Fe$_3$NiO$_6$ [Cmmm, orthorhombic] | PBEsol (remark: not the ground state; doubtful: the cells may be in different spin or electronic states, so their differences needn't come from the stated change) | magnetic moment: 4.48 μB per formula unit
Co$_6$Gd$_2$Ni$_9$Rh$_2$ [R$\bar{3}$m, rhombohedral] | PBE | total spin moment: 0.92 μB/formula unit
CoCu$_2$O$_4$Pb [P4/mmm, tetragonal] | mTASK (remark: another spin order may be lower) | magnetic moment per formula unit: 2.49 μB
AsCo$_2$Cu$_2$Sb [P4mm, tetragonal] | LDA | net magnetic moment per f.u.: 0.27 μB
B2 MnNi | WC | net moment: 4.30 μB/formula unit
GaNb$_4$S$_8$ [F$\bar{4}$3m, cubic] | vdW-DF-cx | total spin moment: 0.00 μB/formula unit
B$_2$SSe [R3m, rhombohedral] | r2SCAN | total magnetic moment: 0.00 μB per formula unit
Ge$_3$LaV [P6$_3$/mmc, hexagonal] | r2SCAN | total magnetic moment per formula unit: 0.00 μB
F$_3$NbO [Cmcm, orthorhombic] | r²SCAN+rVV10 | magnetic moment: 0.00 μB per formula unit
HoBr2F [No. 194] | r²SCAN+rVV10 (remark: 4f moments left out) | total magnetic moment: 0.00 μB per formula unit
CoCuPt$_4$Ru$_2$ [P4/mmm, tetragonal] | LDA (remark: another spin order may be lower) | total magnetic moment: 3.29 μB per formula unit
NdCd3P3 [P63/mmc] | r2SCAN (remark: 4f moments left out) | magnetic moment: 0.00 μB/formula unit